Computed values

| Formula | Space group | Functional | Result |
|---|---|---|---|
| AgInZr | P6₃/mmc, No. 194 | DFT (r2SCAN) | mean Bader charge (Zr) 1.20 e; mean Bader charge (Ag) -0.84 e; mean Bader charge (In) -0.35 e |
| MnAlO(PO4) | P21/c | r2SCAN+U | mean Bader charge (Mn) 1.59 e; mean Bader charge (Al) 2.58 e; mean Bader charge (P) 3.91 e; mean Bader charge (O) -1.62 e |